Computed values

According to DFT (PBEsol), SrCaAuAs in F-43m has a mean atomic volume of 25 Å³/atom. According to r2SCAN meta-GGA, ZrTi2AgC (zirconium titanium silver carbide) in P4/mmm has a minimum titanium–carbon bond distance d_min of 2.11 Å, a minimum zirconium–carbon bond distance d_min of 2.25 Å and a minimum zirconium–silver bond distance d_min of 2.98 Å. At the optPBE-vdW level, BaAuGa2Al intermetallic in I-4m2 shows a calculated band gap of 0.0 eV. According to r2SCAN meta-GGA, CaSc2MgAu4 intermetallic in R-3m has an occupation n_3d per Sc atom of 2.0, a normalized first moment of the occupied Sc 3d projected density of states about EF of -2.23 eV, an occupation n_5d per Au atom of 9.7 and a normalized first moment of the occupied Au 5d projected density of states about EF of -4.99 eV. At the r2SCAN meta-GGA level, C14 Laves phase Ru2Zr shows a superconducting gap Δ of 1.2 meV, a relative spread of SC gap values of 54 %, a London magnetic penetration depth of 94 nm, a SC coherence length (ξ) of 22 nm, a Sommerfeld constant γ including the electron-phonon factor (1 + λ) of 12 mJ/(K² mol of formula units) and a density of states at the Fermi level for both spins of 0.93 per eV per atom. At the DFT (PBEsol) level, the (010) surface of PbSnS2 (lead tin sulfide) in Pmmn (5.8 Å film) shows an E_vac − E_CBM of 3.0 eV. According to HSE06 hybrid DFT, arsenopyrite-type IrN2 (+0.5% uniaxial strain along [010]) has a calculated band gap of 1.1 eV. At the r²SCAN+rVV10 level, an Y3Ge4(001)/KErTe2(0001) junction shows a minimum distance across the interface d_min of 3.35 Å and an interface dipole of 2.50 eV. At the r2SCAN meta-GGA level, Na2HgGaF8 (sodium mercury gallium fluoride) in Cmmm shows an effective mass of holes in the a direction of 6.8 m_e and a c-axis hole mass mh,c of 20 m_e. According to r2SCAN meta-GGA, Hf2Mo3B4 in Pnma has a heat of formation of -0.7 eV/atom. At the r²SCAN's bands fitted to HSE06's (with spin-orbit coupling) level, KTlIn2Te4 (potassium thallium indium telluride) in I422 (temperature: 600, bands: hse06, carriers: electrons, doping: 19) shows a HSE06 band gap of the underlying bands, including spin–orbit coupling of 1.61 eV. According to r2SCAN meta-GGA, Fe2CoGa intermetallic in F-43m has a C11 of 194 GPa, a C12 of 162 GPa and a C44 of 127 GPa.